Computed values

Formula & Symmetry & Functional & Width of the hyperbolic region [eV] & Interband ε$_2$ averaged over 800–2500 nm \\
\hline
NiZr$_4$P & P4/mcc & r²SCAN & 0.00 & 49 \\
Ni$_4$ScSi & Cmmm & r²SCAN & 0.00 & 45 \\
Au$_3$RhY$_4$ & P4/mmm & r²SCAN & 0.00 & 25 \\
Zn$_3$AgPt$_4$Ba$_2$ & P$\bar{4}$m2 & r²SCAN & 0.00 & 34 \\
NiCoSc & Imma & r²SCAN & 0.00 & 49 \\
Ag$_4$YLa$_3$ & P4/mmm & r²SCAN & 0.00 & 26 \\
Cd$_4$Mg$_2$Sr & I4/mmm & r²SCAN & 0.00 & 53 \\
Al$_3$Ga$_3$Ag$_2$ & C2/m & r²SCAN & 0.00 & 76 \\